First-principles data

r2SCAN predicts that Pr2Ni7P4 [Pmn21] has a perceptual lightness L* of 74, a CIELAB a* of 2, a colour coordinate b* of 4 and a chroma C* of 5.
r2SCAN gives Mg₂Pd₃Ga₂ [C2/m] a perceptual lightness L* of 79, a CIELAB a* of 5, a colour coordinate b* of 5 and a chroma C* of 7.
r2SCAN predicts that FeRuRhSi [F4̄3m] has a perceptual lightness L* of 78, a CIELAB a* of 2, a colour coordinate b* of -3 and a chroma C* of 4.
r2SCAN+rVV10 predicts that Ca₅Ag₂Bi₅ [C2/m] has a perceptual lightness L* of 75, a CIELAB a* of 2, a colour coordinate b* of -2 and a chroma C* of 3.
r2SCAN gives Nb₄AlC₂As [P6̄m2] a perceptual lightness L* of 76, a CIELAB a* of 1, a colour coordinate b* of -2 and a chroma C* of 2.
r2SCAN+rVV10 gives AgSb₂TeS₃ [R3̄m] a perceptual lightness L* of 71, a CIELAB a* of -1, a colour coordinate b* of -2 and a chroma C* of 3.
r2SCAN gives Sc₄Ag₃Al [R3̄m] a perceptual lightness L* of 73, a CIELAB a* of 1, a colour coordinate b* of 0.00 and a chroma C* of 1.
r2SCAN predicts that Cu5GaP [P4/mmm] has a perceptual lightness L* of 73, a CIELAB a* of 2, a colour coordinate b* of 4 and a chroma C* of 5.